First-principles data

crystal & space group & theory & remark & result \\
\hline
Pd$_4$Zr$_2$HfSb$_4$ & I$\bar{4}$2m & HSE06 + SOC & - & Seebeck coefficient at zero doping and T = 600 K -128 uV/K; Seebeck coefficient at zero doping and T = 900 K -81 uV/K \\
Sn$_4$Te$_3$Se & Cmmm & r2SCAN + SOC & The undoped crystal's own electrons and holes change the coefficient by 10 μV/K or more up to 10¹⁹ per cm³ at 300 K, up to 10¹⁹ at 600 K and up to 10²⁰ at 900 K, and the second set's often at heavier doping and lower temperature too. Those values, of which some even have their sign reversed, hang on the overlap, and on giving electrons and holes the same relaxation time. r2SCAN can close a real gap. HSE06 gives these bands no gap & intrinsic Seebeck coefficient along the a axis at room temperature -30 uV/K; intrinsic Seebeck coefficient along the a axis at 600 K 23 uV/K; intrinsic Seebeck coefficient along the a axis at 900 K 61 uV/K; S$_b$ (undoped, 300 K) -73 uV/K; S$_b$ (undoped, 600 K) -18 uV/K; S$_b$ (undoped, 900 K) 30 uV/K \\